La2Y3Ru2 [C2/c] / r2SCAN / net magnetisation 0.00 μB per formula unit
Ca2Cr3O8 [C2/m] / BEEF-vdW (remark: another spin order may be lower) / net magnetisation 6.00 μB per formula unit